1. LiAgF3 [Pca21, #29]: r²SCAN volume per atom 12.7 Å³/atom
2. CH4O2Se [P-1, #2]: revPBE+D3 volume per atom 10.4 Å³/atom
3. 2H-SnS2, +2% biaxial strain in (0001), no Poisson relaxation: GW (G₀W₀@PBE) calculated E_gap 1.80 eV [observed: unstrained SnS2 (P-3m1): band gap = 2.31 eV]
4. EuAu2 [Imma]: r²SCAN mass per unit volume 12.84 g/cm3, cohesive energy (E_coh) 3.83 eV per atom, electronic density of states at the Fermi level N(E_F) 0.42 per eV per atom